Computed values

Pr2Zr2O5S2 (I4/mmm) by r2SCAN (remark: doubtful: the cell isn't fully relaxed) -> unit cell volume (Z = 2) 386.8 Å³
InSbS3 (Cmc2_1) by r2SCAN+D3(BJ) -> unit cell volume (20 atoms) 474.1 Å³, volume per atom 23.70 Å³
Hf2TiNi (P4/mmm) by PET-OMat-S (machine-learned potential) -> unit cell volume (4 atoms) 71.03 Å³, volume per atom 17.76 Å³
W2MoSe4Te2 (P-6m2) by r2SCAN+rVV10 -> unit cell volume 206.9 Å³, number of atoms in the cell 9
Zr3W2 (Fmmm) by PET-MAD-S 1.6 (machine-learned potential) -> unit cell volume (Z = 4) 397.5 Å³
RuPt7 (Fm-3m) by TM -> unit cell volume 475.6 Å³, number of atoms in the cell 32, volume per atom 14.86 Å³
MoNbV4 (F-43m) by PBEsol -> unit cell volume (Z = 4) 343.2 Å³
CaCoTi(PO4)3 (R3c) by r2SCAN+U -> unit cell volume (hexagonal axes, Z = 6) 1373 Å³
Ta2NbSn2 (P4/mbm) by PBEsol -> unit cell volume 193.4 Å³, number of atoms in the cell 10
ordered Mg1.5Zn0.5PtSi (P3m1) by MS-PBEl -> unit cell volume (8 atoms) 131.3 Å³
L11 CuPt (R-3m) by PET-MAD-S 1.6 (machine-learned potential) -> unit cell volume (hexagonal axes, 6 atoms) 81.62 Å³, volume per atom 13.60 Å³
HfZr2Ag (Cmmm) by mBEEF -> unit cell volume 168.1 Å³, number of formula units Z 2, volume per atom 21.01 Å³
ZnGeAs2 (zinc germanium arsenide) (C2) by PBEsol -> unit cell volume (Z = 2) 178.9 Å³
YCo3Si2 (P6/mmm) by r2SCAN -> unit cell volume 80.16 Å³, number of atoms in the cell 6
SrZn(CN2)2 (Cmcm) by r2SCAN -> unit cell volume (32 atoms) 457.6 Å³
In2SiF6 (P-3m1) by r2SCAN -> unit cell volume 139.2 Å³, number of atoms in the cell 9, volume per atom 15.47 Å³
Cd5SSe4 (Imm2) by PBE -> unit cell volume 579.0 Å³, number of formula units Z 2
BaSr4Sc (Amm2) by PET-OMat-S (machine-learned potential) -> unit cell volume 588.3 Å³, number of atoms in the cell 12, volume per atom 49.03 Å³
Mg2ZrTiO6 (P2_1/c) by rigid-ion Morse (force field) -> unit cell volume 216.3 Å³, number of formula units Z 2
GaAlSe3 (R3m) by r2SCAN+rVV10 -> unit cell volume (hexagonal axes) 343.8 Å³, number of formula units Z 3
Ti3MoRu3Co (P4mm) by HSE06 -> unit cell volume 113.0 Å³, number of formula units Z 1
YMnB3C (Pbam) by PBE -> unit cell volume (Z = 4) 221.0 Å³
Cu2TcCl6 (R-3) by r2SCAN+rVV10 -> unit cell volume (hexagonal axes, Z = 3) 570.2 Å³
MgZn2O3 (P-3m1) by PBEsol -> unit cell volume (Z = 1) 57.69 Å³, volume per atom 9.615 Å³